r2SCAN gives monoclinic GdPaPt₂ [P2₁/m] a unit cell volume of 180.3 Å³ and a number of atoms in the cell of 8. WC predicts that hexagonal Zr₂Se [P6₃/mmc] has a volume of the conventional unit cell (Z = 2) of 126.9 Å³.